[DFT-LDA] Sn₂LiAs₂ (R-3m): formation energy from the elements = -0.26 eV atom⁻¹
[DFT (r2SCAN)] Zn₅MgCa₄ (P4/mmm): formation energy from the elements = -0.19 eV atom⁻¹
[DFT (r2SCAN)] La2CrN3 (C2/c): formation energy from the elements = -1.31 eV atom⁻¹
[DFT-LDA] RuTa₂Ge₂ (P4/mbm): formation energy from the elements = -0.24 eV atom⁻¹
[DFT (r2SCAN)] Ba₄B₈TeO₁₉ (Cc): formation energy from the elements = -2.71 eV atom⁻¹
[DFT (r2SCAN)] GaZn₄Pt₅ (P4/mmm): formation energy from the elements = -0.62 eV atom⁻¹
[MACE-MPA-0 (machine-learned potential)] AgAu3In4O8 (R-3m): formation energy from the elements = -1.14 eV atom⁻¹
[DFT (r2SCAN)] Ga₂Au₅Ca₂ (P4/mmm): formation energy from the elements = -0.58 eV atom⁻¹